First-principles data

r2SCAN + SOC gives Sr5N2S2 (C2/m) an Eg (r2SCAN+SOC) of 1.14 eV.
r2SCAN + SOC predicts that electrons in C12H16Br2N2Na2O7S2 (C2) (remark: The electrons are so heavy that they may hop rather than move in bands, which the calculation assumes) has a thermoelectric power (TEP) at 900 K with doping of 1e+18 per cubic centimetre of -788 μV/K, a thermoelectric power (TEP) at 900 K with doping of 1e+19 per cubic centimetre of -590 μV/K, a thermoelectric power (TEP) at 900 K with doping of 1e+20 per cubic centimetre of -391 μV/K and a thermoelectric power (TEP) at 900 K with doping of 1e+21 per cubic centimetre of -186 μV/K.
r2SCAN+U shifted to the HSE06 gap gives SrNiOsO6 (P312) an index of refraction at 589 nm for light polarized perpendicular to the c-axis of 2.69 and a refractive index at 589 nm for light polarized along c of 2.84.
DFT-HSE06 predicts that Zr3SnO4F6 (Fm-3m) has a computed band-gap energy of 3.30 eV.
DD-RSH-CAM predicts that F(O) in SrC2O2N2 (strontium cyanate) (R3c) (site multiplicity 18, Wyckoff letter b, coordinates 0.17, 0.42, 0.54) (remark: further charges may be stable) has an ε(1+/1-) − Ev of 4.33 eV and an Ec − ε(1+/1-) of 2.95 eV.
M08-HX gives BeCd3S4 (P-43m) (+1% biaxial strain in the (001) plane, other dimensions held) a computed Eg^dir of 4.780 eV.
HSE12s gives RbLiBr2 (Immm) a computed band-gap energy of 5.48 eV.
DFT-r2SCAN gives BaIrIn2 (Cmcm) a resistivity–mean free path product along the worst axis of 36.2 ×10⁻¹⁶ Ω m².
DFT-r2SCAN gives ZnGaF5 (Immm) (+3% uniaxial strain along [100], other dimensions held) a computed Eg^dir of 5.005 eV.
MS1 predicts that GeBiSbTe4 (Pm) has a computed Eg^dir of 0.302 eV. When GeBiSbTe4 (trigonal, R-3m) is measured, the band gap is 0.2 eV.
PET-MAD-S 1.6 (machine-learned potential) gives In3Al2Sb2As3 (R3m) (uniaxial [1-100] strain of +2%, laterally clamped) a lowest zone-center optical phonon frequency (negative if imaginary) of 30.65 1/cm.
DFT-r2SCAN predicts that pseudo-hollandite RbCr5Se8 has an enthalpy of formation of -0.96 eV per atom.
r2SCAN+rVV10 predicts that RbSH (rubidium hydrosulfide) (P21/m) has a bulk modulus of 15 GPa.
r2SCAN+rVV10 gives 1L ZrS3/Pd(110) (remark: the sheet didn't stay whole) an unrelaxed interfacial cleavage energy of 2.264 J/m², a sheet-to-surface distance of 1.862 Å and a contact work function of 4.898 eV.
DFT-r2SCAN gives Sr5V2N6 (C2/c) a per-atom electron population of the occupied V(3d) states of 3.4, a centre of gravity of the occupied V 3d states with respect to the top of the valence band of -3.40 eV, a per-atom electron population of the occupied N(2p) states of 4.5 and a centre of gravity of the occupied N 2p states with respect to the top of the valence band of -3.44 eV.
DFT-r2SCAN gives KSi2P3 (C2/c) an elastic tensor component C11 of 81.1 GPa, an elastic tensor component C12 of 56.5 GPa, an elastic tensor component C13 of 21.7 GPa, an elastic tensor component C22 of 81.1 GPa, an elastic tensor component C23 of 21.6 GPa and an elastic tensor component C33 of 66.4 GPa.
DFT-r2SCAN gives Ba2LaAsO6 (Fm-3m) a Vzz(Ba) of 0.00 ×10²¹ V/m², a Vzz(La) of 0.00 ×10²¹ V/m², a Vzz(As) of 0.00 ×10²¹ V/m², a Vzz(O) of 8.44 ×10²¹ V/m², an O-site field-gradient asymmetry parameter of 0.00 and a magnitude of CQ(O) of 5.22 MHz.
r2SCAN+rVV10 predicts that C12H10Br2Te (I41) has an average volume per atom of 12.2 Å3/atom.
r2SCAN+rVV10 with HSE06 band edges predicts that Se(As) in Ba2AsSe3Br (Pnma) (remark: further charges may be stable) has an ε(1+/0) − Ev of 1.18 eV, an Ec − ε(1+/0) of 1.41 eV, an ε(0/1-) − Ev of 1.32 eV, an Ec − ε(0/1-) of 1.27 eV, an ε(1-/3-) − Ev of 2.01 eV and an Ec − ε(1-/3-) of 0.58 eV.
r2SCAN + SOC predicts that K3Sc2CrSe6 (C2/m) has a MAE density of 0.0001 MJ/m³, a MAE of 0.0003 meV per magnetic atom and a spin part of the magnetisation of 0.12 T.
DFT-PBEsol predicts that In3AlAs2P2 (Pmm2) has an average volume per atom of 25.3 Å3/atom.
r2SCAN+rVV10 gives a film of AlAs(110) on Si(110) an interfacial work of separation of 2.56 J/m², a shortest interfacial contact distance of 2.37 Å and an interface dipole barrier of -0.52 eV.
DFT-HSE06 gives Cs2AcLaSe4 (P2/m) a lowest zone-center optical phonon frequency (negative if imaginary) of 42.13 1/cm.
DFT-r2SCAN predicts that neutral V(Si) in LaFeSi2 (Cmcm) (Si-rich chemical potential, lattice site 4c, frac. coords. [0, 0.46, 0.25]) has a defect formation energy (no ionic relaxation) of 0.98 eV and a net magnetic moment change Δμ of 0.2 μ_B.
DFT (LDA) gives LiTlI2 (Cmcm) (remark: doubtful) an effective mass of electrons of 0.35 m_0.
DD-RSH-CAM gives W(C) in 4H-silicon carbide (2b site (1/3, 2/3, 0.44)) (remark: further charges may be stable) a zero-phonon line (ZPL) for hole capture at q = 0 of 1.89 eV, a structural relaxation energy after a defect of charge 0 captures a hole of 0.24 eV, a mean phonon energy ħω for hole capture at q = 0 of 86 meV, a Huang–Rhys factor S (lower bound, hole capture, q = 0) of 2.8, a classical activation barrier to radiationless hole capture at a centre of charge 0 of 2.80 eV and an emission peak energy for radiative hole capture in charge state 0 of 1.65 eV.
BEEF-vdW predicts that BaSbO3 (R-3) (-2.25% (11-20) biaxial strain) has a lowest zone-center optical phonon frequency (negative if imaginary) of 55.12 1/cm.
DFT-r2SCAN predicts that CuMnGeS4 (Imma) has an elastic tensor component C44 of 57.1 GPa, an elastic tensor component C55 of 55.3 GPa and an elastic tensor component C66 of 15.1 GPa.
r2SCAN+U gives MnSnTeO6 (P-31c) (at 300 K) an intragranular κ_lat along the a axis (grain size 100 nm) of 5.9 W m⁻¹ K⁻¹, an intragrain lattice thermal conductivity along b for a grain size of 100 nm of 5.9 W m⁻¹ K⁻¹ and a phonon thermal conductivity in the c direction inside one 100 nm grain of 3.2 W m⁻¹ K⁻¹.
G0W0 with spin-orbit coupling predicts that Ba5In3HfTa3O18 (C2/m) has a computed band-gap energy of 4.67 eV.
DFT-r2SCAN predicts that LuTaN2O (P4mm) (at 10 GPa) has an average volume per atom of 12.6 Å3/atom.
r2SCAN + SOC gives holes in SrZnCl4 (I41/a) a (S²σ/τ)_max at room temperature of 12 ×10¹⁰ W/(m K² s), a (S²σ/τ)_max at T = 600 K of 18 ×10¹⁰ W/(m K² s) and a (S²σ/τ)_max at T = 900 K of 18 ×10¹⁰ W/(m K² s).